Calculated properties

compound & space group & theory & undoped Seebeck coefficient at 600 K [uV/K] & undoped Seebeck coefficient at 900 K [uV/K] \\
\hline
Sr2Bi & I4/mmm & HSE06 + SOC & -15 & -26 \\